Calculated properties

We ran G₀W₀@HSE06 with spin-orbit coupling on chalcopyrite ZnSnAs2 [I-42d] and found that its signed inversion gap at the G0W0 level (negative when bands are inverted) is 0.78 eV, its energy margin of the topological classification (G0W0) is 0.78 eV and its lasting inversion energy E<sub>inv</sub> at the G_0W_0 level is 0.78 eV.